According to r²SCAN, rhombohedral Ir₇Nd₂ in No. 166 (remark: 4f levels left out) has an E above hull of 17 meV per atom, a D(EF) of 0.84 per eV per atom, a band-structure Sommerfeld coefficient γ_band of 17.91 mJ/(mol K²), a theoretical density of 16.8 g cm⁻³ and a SOC-corrected formation energy of -0.523 eV per atom.
According to r²SCAN, orthorhombic In₂Pd₈Se in No. 71 has an E above hull of 56 meV per atom, a cohesion energy of 4.04 eV per atom, a D(EF) of 0.42 per eV per atom, a band-structure Sommerfeld coefficient γ_band of 10.8 mJ/(mol K²) and a theoretical density of 10.64 g cm⁻³.
At the r2SCAN+rVV10 level, BaCaMgSbP in Cmc21 shows an isochoric heat capacity CV at T = 50 K of 41.5 J/(mol K), an isochoric heat capacity CV at T = 100 K of 81.5 J/(mol K), an isochoric heat capacity CV at T = 200 K of 110.0 J/(mol K), an isochoric heat capacity CV at T = 298 K of 117.5 J/(mol K), an isochoric heat capacity CV at T = 600 K of 123.0 J/(mol K) and an isochoric heat capacity CV at T = 1000 K of 124.0 J/(mol K).
According to r²SCAN, monoclinic PtNi₂ in No. 12 has an E above hull of 38 meV per atom, a cohesion energy of 5.06 eV per atom, a D(EF) of 1.15 per eV per atom, a band-structure Sommerfeld coefficient γ_band of 8.13 mJ/(mol K²), a theoretical density of 13.98 g cm⁻³ and a SOC-corrected formation energy of -0.061 eV per atom.
At the r²SCAN level, half-Heusler RuTaSb shows an isochoric heat capacity CV at T = 50 K of 18.6 J/(mol K), an isochoric heat capacity CV at T = 100 K of 46.5 J/(mol K), an isochoric heat capacity CV at T = 200 K of 65.4 J/(mol K), an isochoric heat capacity CV at T = 298 K of 70.5 J/(mol K), an isochoric heat capacity CV at T = 600 K of 73.8 J/(mol K) and an isochoric heat capacity CV at T = 1000 K of 74.4 J/(mol K).
According to r²SCAN, rhombohedral ZnNi₈Y₃ in No. 160 has an E above hull of 22 meV per atom, a cohesion energy of 4.61 eV per atom, a D(EF) of 0.62 per eV per atom, a band-structure Sommerfeld coefficient γ_band of 17.5 mJ/(mol K²) and a theoretical density of 7.78 g cm⁻³.
At the r2SCAN, quasi-harmonic to first order, at constant pressure, with the electrons' part, if any level, cubic SnCr₄S₈ in No. 216 shows a r2SCAN isobaric heat capacity at room temperature of 289 J/(mol K).
At the r²SCAN level, V14MoAl in Cmmm shows an E above hull of 30 meV per atom, a cohesion energy of 4.74 eV per atom, a D(EF) of 1.01 per eV per atom, a band-structure Sommerfeld coefficient γ_band of 38.2 mJ/(mol K²) and a theoretical density of 6.35 g cm⁻³.